HSE06+D3 run on InSbSe in Cm finished: volume of the conventional unit cell = 409.7 Å³, number of atoms in the cell = 12, volume per atom = 34.14 Å³
r²SCAN run on YTh2 in I4/mmm finished: volume of the conventional unit cell (Z = 2) = 195.5 Å³